Simulation summary

Within DFT (r2SCAN), MgFe3B4 (space group Cmcm) is found to have a net magnetic moment of 1.26 μB/formula unit. MnAl2Pb (space group P6_3/mmc) was studied in DFT (r2SCAN) (remark: doubtful; another spin order may be lower), where its total magnetic moment per formula unit equals 3.34 μB. PbCoBr4 (space group Cmcm) was studied in r2SCAN+U+rVV10, where its magnetic moment equals 0.00 μB per formula unit. Within r2SCAN+U, NaCrW2O8 (space group P2/c) is found to have a magnetic moment of 0.00 μB/formula unit. Within DFT (r2SCAN), Sr2MnO3Cl (space group P4/nmm) (remark: the magnetic order is undecided) is found to have a net moment per formula unit of 4.00 μB. Ca5La2O8 (space group Immm) was studied in DFT (r2SCAN), where its total magnetic moment equals 0.00 μB per formula unit. V13O14 (space group P-1) was studied in DFT (r2SCAN) (remark: the magnetic order is undecided), where its net moment equals 2.88 μB/formula unit. Within r2SCAN+D3(BJ), YVOSe2 (space group C2/m) is found to have a magnetic moment per formula unit of 2.01 μB. Within hybrid DFT (HSE06), MnTe (space group I4/m) (remark: another spin order may be lower) is found to have a net magnetic moment of 4.69 μB/formula unit. BeSb2 (space group P4_12_12) was studied in DFT (r2SCAN), where its total magnetic moment equals 0.00 μB per formula unit. Within DFT-PBEsol, Ag2MnPbTe4 (space group I-42m) (remark: another spin order may be lower) is found to have a magnetic moment per formula unit of 3.46 μB. Within PBE+U, LiCo2O4 (space group Imma) (remark: not the ground state) is found to have a net moment m per formula unit of 5.00 μ_B. Within mTASK, TiFe5 (space group F-43m) (remark: doubtful) is found to have a net magnetic moment of 11.91 μB per formula unit. Cu2Te (space group C2/m) was studied in DFT (r2SCAN), where its total magnetic moment per formula unit equals 0.00 μB. Within DFT (r2SCAN), HfZrV2S8 (space group C2/m) (remark: another spin order may be lower) is found to have a magnetic moment of 2.01 μB per formula unit. Within LDA (VWN), Ru4CoAu4 (space group I4/mmm) (remark: another spin order may be lower) is found to have a total spin moment of 2.81 μB/formula unit.